Computed values

Hf3NbPd2 [P4mm, no. 99] by PET-OMat-S (machine-learned potential) → cell volume V (6 atoms) 114.7 Å³
KBiTeS [F-43m] by r2SCAN+rVV10 → conventional cell volume (64 atoms) 1975 Å³
Pb6Si3C [I-4m2] by PET-OMat-S (machine-learned potential) → cell volume 575.8 Å³, number of formula units Z 2, volume per atom 28.79 Å³
FrPtH [Cmcm, no. 63] by PET-MAD-S 1.6 (machine-learned potential) → conventional cell volume (Z = 4) 329.2 Å³
PbO [Fm-3m, no. 225] by SevenNet-0 (machine-learned potential) → unit cell volume 146.8 Å³, number of formula units Z 4, volume per atom 18.35 Å³
Sr3LaBi3 [R3c, no. 161] by r2SCAN+rVV10 → conventional cell volume (hexagonal axes, 42 atoms) 1525 Å³
URu2Si2 [I4/mmm, no. 139] by rVV10 → cell volume V (10 atoms) 168.9 Å³
Hg3MgSeTe3 [Pmm2, no. 25] by PET-MAD-S 1.6+D3(BJ) (machine-learned potential) → unit-cell volume 263.8 Å³, number of atoms in the cell 8
TaNb2C3 [P-6m2, no. 187] by PBEsol → cell volume V (6 atoms) 68.02 Å³, volume per atom 11.34 Å³
AuI2 [P-1, no. 2] by r2SCAN+rVV10 → volume of the unit cell (Z = 4) 409.2 Å³, volume per atom 34.10 Å³
Ce2NHCl2 [Ibam, no. 72] by r2SCAN → volume of the unit cell (24 atoms) 463.2 Å³
Sr3Sc2O6 [I4/mmm, no. 139] by SG4 → volume of the unit cell (Z = 2) 327.0 Å³
WNbS4 [P-6m2, no. 187] by rev-vdW-DF2 → volume of the unit cell (6 atoms) 111.3 Å³, volume per atom 18.54 Å³
Mg2SiO4 [Pbam, no. 55] by r2SCAN → volume of the unit cell 122.6 Å³, number of formula units Z 2, volume per atom 8.757 Å³
Li5NbO4 [P63/mmc, no. 194] by r2SCAN → volume of the conventional unit cell 189.8 Å³, number of atoms in the cell 20, volume per atom 9.490 Å³
InGa6Sb5As2 [R3m, no. 160] by PBEsol → unit cell volume (hexagonal axes, Z = 3) 1161 Å³, volume per atom 27.65 Å³